First-principles data

Formula	Symmetry	Case	Functional	Largest long-lived local moment of the paramagnet along a single axis from dynamical mean-field theory [μB]	Maximum instantaneous local moment along a single axis (DMFT) [μB]
Ni3Pt4	I4/mmm	double counting: fixed, bands: r2scan, kelvin: 600	r2SCAN+DMFT at 600 K with a fixed double counting, paramagnetic	0.34	1.05